We ran HSE06 + SOC on the aluminum phosphide/GaP1−xSbx (x = 0.3125) heterojunction, (001) orientation, at the in-plane lattice constant of AlP and found that its electron barrier from AlP into GaP0.6875Sb0.3125 is 0.404 eV, its hole barrier from AlP into GaP0.6875Sb0.3125 is -1.550 eV, its theoretical band gap of AlP is 2.250 eV and its theoretical band gap of GaP0.6875Sb0.3125 is 1.104 eV. When the InAs1−xPx (x = 0.75)/indium phosphide heterojunction, (110) orientation, at the in-plane lattice constant of InP is calculated with HSE06 + SOC, the electron barrier from InAs0.25P0.75 into InP is 0.086 eV, the hole barrier from InAs0.25P0.75 into InP is 0.185 eV, the theoretical band gap of InAs0.25P0.75 is 1.114 eV and the theoretical band gap of InP is 1.384 eV.